DFT results

At the PBE+D3(BJ) level, Na2LiN3O6 (space group Imm2) shows a conventional cell volume (Z = 2) of 299.1 Å³. According to PBE, YBiCr2O6 (space group R3) has a conventional cell volume (hexagonal axes) of 380.2 Å³, a number of atoms in the cell of 30 and a volume per atom of 12.67 Å³. According to PBEsol, InGa3Al2P6 (space group C2) has a conventional cell volume (24 atoms) of 504.8 Å³. At the PET-OMat-S (machine-learned potential) level, TiNbMoGa (space group P4mm) shows a conventional cell volume of 65.54 Å³ and a number of atoms in the cell of 4. According to HSE06+D3, Gd2SnI2 (space group P-3m1) has a conventional cell volume of 171.7 Å³ and a number of atoms in the cell of 5. According to r2SCAN, CdZn8 (space group I4/mmm) has a conventional cell volume (Z = 2) of 273.9 Å³. According to EAM (force field), TiCoCuNi (space group F-43m) has a conventional cell volume (16 atoms) of 207.2 Å³. At the LDA level, RuWTi2O8 (space group Cm) shows a conventional cell volume of 282.8 Å³ and a number of formula units Z of 2. According to r2SCAN, NdRu2B2 (space group Fddd) has a conventional cell volume (Z = 8) of 592.0 Å³ and a volume per atom of 14.80 Å³. According to r2SCAN, V3CoIr2 (space group C2/m) has a conventional cell volume of 155.5 Å³ and a number of formula units Z of 2. At the r2SCAN+rVV10 level, Ba2Zn4AlGaSn2 (space group Amm2) shows a conventional cell volume of 470.8 Å³ and a number of formula units Z of 2. At the HSE06+D3(BJ) level, Sb3AsS2Se4 (space group Cm) shows a conventional cell volume of 474.9 Å³ and a number of atoms in the cell of 20. At the GFN1-xTB (tight binding) level, Ga5PAs4 (space group Cm) shows a conventional cell volume of 473.7 Å³ and a number of formula units Z of 2. According to GFN1-xTB (tight binding), dhcp palladium has a conventional cell volume of 63.53 Å³, a number of atoms in the cell of 4 and a volume per atom of 15.88 Å³. At the PBE+D3(BJ) level, NbMoS2Se2 (space group P3m1) shows a conventional cell volume of 114.7 Å³ and a number of formula units Z of 1. At the r2SCAN+rVV10 level, Sr4Hf3Si(BO3)8 (space group P-1) shows a conventional cell volume (Z = 1) of 459.6 Å³ and a volume per atom of 11.49 Å³. According to PBEsol, TiWO5 (space group Pmn21) has a conventional cell volume of 182.9 Å³ and a number of formula units Z of 2. According to PET-OMAD-S (machine-learned potential), A15 Ta3Au has a conventional cell volume of 138.7 Å³ and a number of formula units Z of 2. At the rSCAN level, Zr2PtSi2 (space group P4/mbm) shows a conventional cell volume (10 atoms) of 168.0 Å³. At the r2SCAN level, Bi2ScO4F (space group C2/m) shows a conventional cell volume (Z = 2) of 218.8 Å³. According to CHGNet 0.3.0 (machine-learned potential), Ga4Al2N3P3 (space group P3m1) has a conventional cell volume (12 atoms) of 186.7 Å³. At the Stillinger-Weber (force field) level, Cd2Hg2ZnSe3S2 (space group Cm) shows a conventional cell volume (20 atoms) of 511.9 Å³. At the PET-OMat-S (machine-learned potential) level, Rb3ReH6 (space group Fm-3m) shows a conventional cell volume of 722.9 Å³ and a number of formula units Z of 4. At the r2SCAN+rVV10 level, Cs2PbCd2S4 (space group C2/m) shows a conventional cell volume of 531.7 Å³, a number of formula units Z of 2 and a volume per atom of 29.54 Å³.